{"formula": "LaCuAgSn2", "sg": "I-4m2", "xc": "r2SCAN", "avg. Bader charge (La) [e]": 1.51, "avg. Bader charge (Cu) [e]": -0.23, "avg. Bader charge (Ag) [e]": -0.47, "avg. Bader charge (Sn) [e]": -0.41}
{"formula": "Co3Ge2", "sg": "Cmcm", "xc": "r2SCAN", "avg. Bader charge (Co) [e]": -0.01, "avg. Bader charge (Ge) [e]": 0.01}
{"formula": "CoLa₃", "sg": "Pnma", "xc": "r2SCAN", "avg. Bader charge (La) [e]": 0.55, "avg. Bader charge (Co) [e]": -1.65}
{"formula": "marcasite-type FeSe₂", "xc": "r2SCAN", "avg. Bader charge (Fe) [e]": 0.63, "avg. Bader charge (Se) [e]": -0.31}